We ran r²SCAN on CdGaAlSeS<sub>2</sub>Te (P1) and found that its crystallographic density D<sub>x</sub> is 4.364 g cm⁻³, its average nearest-neighbor distance is 2.383 Å, its lattice parameter a is 5.737 Å, its lattice constant b is 5.967 Å, its unit cell dimension c is 6.604 Å and its average Cd-site bond length (4 nearest neighbors) is 2.660 Å.